Calculated properties

In5GaN4Sb2 [Pmm2] was studied in DFT (PBEsol), where its cell volume V equals 235.7 Å³ and its number of formula units Z equals 1.
Within r2SCAN meta-GGA, triclinic Li2CaMgBr5Cl [P1] is found to have a unit cell volume (Z = 1) of 253.7 Å³.
trigonal CuBeAlSi2S7 [P3_1] was studied in r2SCAN meta-GGA, where its unit cell volume equals 772.9 Å³ and its number of formula units Z equals 3.
Within optB88-vdW, orthorhombic NbW [Cmmm] is found to have a unit cell volume (4 atoms) of 68.07 Å³ and a volume per atom of 17.02 Å³.